r²SCAN+rVV10 run on KSr₂Bi (Cmcm, No. 63), (011) surface plane finished: surface energy = 0.37 J/m2
r2SCAN run on MgZrSn (Pnma), 119Sn Mössbauer spectrum finished: isomer shift against CaSnO3 or SnO2 (Sn) = 1.70 mm/s, quadrupole splitting (Sn) = -0.79 mm/s, field gradient Vzz (Sn) = 9.37 ×10²¹ V/m², field gradient's asymmetry (Sn) = 0.27
r2SCAN run on V₂InC (P6₃/mmc, No. 194) finished: shear modulus = 112 GPa, Young's modulus = 274 GPa
r2SCAN run on La36NbW5O72 (P-1) finished: energy of formation = -3.50 eV/atom
DD-r²SCANH with spin-orbit coupling run on Ca23HgSn4O32 (Cmmm) finished: computed band gap = 5.21 eV
r²SCAN+rVV10 run on Im3̄m Ta(110) deposited on R3m BaTiO₃(112̄0) (remark: this method failed a lab check: work of separation) finished: work of separation = 2.20 J/m²
r²SCAN+rVV10 run on KPuGeSe₄ (P2₁, No. 4) finished: site moments (Pu) = 4.86 μB
r2SCAN run on wolframite-type ScTaO4 (P2/c), +2.4% uniaxial strain along [010] finished: hole mass (harmonic mean over directions) = 1.870 m_e, energy relative to the unstrained cell = 3.392 meV/atom, uniaxial stress, positive in tension = 4.033 GPa
r2SCAN run on liberite (Li₂BeSiO₄) finished: distance to the next valence band = 0.00 eV
PBE run on inverse spinel NiFe₂O₄ (Imma, No. 74) finished: isotropic shear modulus = 60.7 GPa, isotropic Young's modulus = 163 GPa, isotropic Poisson's ratio = 0.343; vs measured: NiFe2O4 (Fd-3m): shear modulus 73.4 GPa (polycrystal, 298 K), Young's modulus 180 GPa, Poisson's ratio 0.327 (polycrystal, 298 K)
PBEsol run on VCr2 (Fd-3m), on the lattice of NbCr2 finished: lowest optical phonon at the zone centre (negative if imaginary) = 170.6 cm⁻¹
r2SCAN run on SrAuZn (Pnma) finished: resistivity times mean free path along worst axis = 23.8 ×10⁻¹⁶ Ω m²
r²SCAN+U shifted to the HSE06 gap run on Ac₂MnIrO₈ (P1̄, No. 2) finished: refractive index at long wavelengths = 2.66, electronic permittivity = 7.06, refractive index at 589 nm = 2.94, birefringence at long wavelengths = 0.635, birefringence at 589 nm = 1.344, onset of direct absorption at 1 per μm = 1.12 eV
r²SCAN+rVV10 shifted to the HSE06 gap run on C₁₀H₈CaF₄O₆ (C2/c, No. 15) finished: refractive index at 589 nm (at 43° from c) = 1.48, refractive index at 589 nm (along b) = 1.64, refractive index at 589 nm (at 32° from a) = 1.67
PET-OMat-S (machine-learned potential) run on MgNiPdAl (I4/mmm, No. 139) finished: transverse speed of sound in a polycrystal = 2.487 km/s, elastic Debye temperature = 342.7 K
r2SCAN run on CuGaO2 (Pna21) finished: highest polar longitudinal frequency = 711 cm-1